We ran DFT-LDA on Ca2HfMoO6 (Fm-3m) and found that its unit cell volume (40 atoms) is 495.4 Å³ and its volume per atom is 12.38 Å³.
We ran r²SCAN on Al3O4(OH) (P-1) and found that its cell volume V (Z = 6) is 435.2 Å³.
We ran r²SCAN on Ag3TeSe4 (C2/m) and found that its unit cell volume (Z = 2) is 359.7 Å³.
We ran HSE12s on awaruite (Ni3Fe) and found that its cell volume V is 46.10 Å³ and its number of formula units Z is 1.
We ran mBEEF on TaMoW6 (P4/mmm) and found that its cell volume V (Z = 1) is 124.7 Å³.
When Zn2Si2PSbAs2 (C2) is calculated with PBEsol+D3(BJ), the unit-cell volume is 346.8 Å³ and the number of formula units Z is 2.
We ran r²SCAN on Nb2WTaC4 (Cm) and found that its unit cell volume is 180.2 Å³ and its number of atoms in the cell is 16.
We ran r2SCAN+D3(BJ) on SrZrSi2O7 (C2) and found that its unit cell volume (22 atoms) is 281.7 Å³ and its volume per atom is 12.81 Å³.
When HfRuCuSi2 (I-4m2) is calculated with r2SCAN+rVV10, the cell volume V is 144.0 Å³ and the number of formula units Z is 2.
We ran r²SCAN on Ir3NiCu2 (P4mm) and found that its conventional cell volume is 77.02 Å³ and its number of formula units Z is 1.
When TlAlPAs (P-4m2) is calculated with HSE, the volume of the unit cell is 198.9 Å³ and the number of formula units Z is 2.
We ran HSE on LaTaON2 (Fmmm) and found that its volume of the unit cell (Z = 8) is 520.8 Å³.
When Sc2RhCuAl4 (Amm2) is calculated with r²SCAN, the unit cell volume (16 atoms) is 266.1 Å³.
We ran GGA-PBE on Cs2SnZnBr6 (I4/m) and found that its cell volume (Z = 2) is 710.8 Å³ and its volume per atom is 35.54 Å³.
When TiTa3Se6 (P6322) is calculated with r²SCAN, the volume of the conventional unit cell (Z = 2) is 410.8 Å³.
We ran PET-OMat-S (machine-learned potential) on Fe7Co3PdNi3 (P4mm) and found that its unit cell volume is 164.3 Å³ and its number of atoms in the cell is 14.
When Bi2ScO4F (C2/m) is calculated with BEEF-vdW, the conventional cell volume (Z = 2) is 229.2 Å³.
When Ti10Sn7 (P-31m) is calculated with PET-OMAD-S (machine-learned potential), the unit-cell volume is 316.7 Å³ and the number of atoms in the cell is 17.
We ran r²SCAN on Zr5O8Se2 (I-4m2) and found that its conventional cell volume is 378.6 Å³ and its number of formula units Z is 2.
We ran GGA-PBEsol on LuGdO4 (Cm) and found that its unit cell volume (12 atoms) is 151.1 Å³.
When Tl3Cr(O2)4 (I-42m) is calculated with r2SCAN+U, the unit-cell volume is 374.2 Å³ and the number of formula units Z is 2.
When Ca2Pd2Sn3Pb (Cm) is calculated with PET-OMat-S (machine-learned potential), the volume of the unit cell (16 atoms) is 390.5 Å³.
We ran PET-OMat-S (machine-learned potential) on Cu3RhAl4 (Cmmm) and found that its volume of the conventional unit cell is 213.1 Å³, its number of atoms in the cell is 16 and its volume per atom is 13.32 Å³.
We ran r2SCAN+rVV10 on YBiSe2 (R-3m) and found that its unit cell volume (hexagonal axes, 12 atoms) is 369.0 Å³.
We ran r2SCAN+rVV10 on HfTaSe3Te (Pm) and found that its volume of the conventional unit cell is 296.5 Å³, its number of atoms in the cell is 12 and its volume per atom is 24.70 Å³.
We ran r²SCAN on Ru2PtNi (Pmmm) and found that its volume of the conventional unit cell (Z = 1) is 53.34 Å³ and its volume per atom is 13.33 Å³.
When Ti4TcPtB2 (I4/mcm) is calculated with r²SCAN, the cell volume V is 428.8 Å³, the number of atoms in the cell is 32 and the volume per atom is 13.40 Å³.
We ran AM05 on Sc2Au (I4/mmm) and found that its cell volume V is 125.6 Å³ and its number of atoms in the cell is 6.
When V8CrW3 (C2/m) is calculated with GGA-PBEsol, the conventional cell volume is 324.2 Å³ and the number of atoms in the cell is 24.
We ran SevenNet-l3i5+D3(BJ) (machine-learned potential) on ScSeCl (Pmmn) and found that its volume of the conventional unit cell (Z = 2) is 144.9 Å³.
When rock-salt LiCl (Fm-3m) is calculated with MACE-MPA-0 (machine-learned potential), the unit cell volume is 139.3 Å³, the number of atoms in the cell is 8 and the volume per atom is 17.41 Å³.
We ran PBE+D3(BJ) on AuScSSe (Pmm2) and found that its unit cell volume (Z = 1) is 79.33 Å³.